Simulation summary

| compound | space group | case | method | remark | transition level ε(+1/-1) measured from the VBM [eV] | transition level ε(+1/-1) measured down from the CBM [eV] |
|---|---|---|---|---|---|---|
| AgBaSeF | P4/nmm | F antisite on the Se site | r²SCAN with HSE06 band edges | further charges may be stable | 1.18 | 1.09 |